r²SCAN+rVV10 with HSE06 band edges predicts that a WTeS/MoSi2N4 heterobilayer has an electron barrier from the lower sheet into the upper of -0.780 eV.
r²SCAN+rVV10 with HSE06 band edges gives an In2Se3-tet/HgI2 heterobilayer an electron barrier from the lower sheet into the upper of -0.103 eV.
r²SCAN+rVV10 with HSE06 band edges gives a Mo0.25W0.75Se2/PtSeS heterobilayer an electron barrier from the lower sheet into the upper of 0.905 eV.
r²SCAN+rVV10 with HSE06 band edges predicts that an InOBr/phosphorene heterobilayer has an electron barrier from the lower sheet into the upper of -0.458 eV.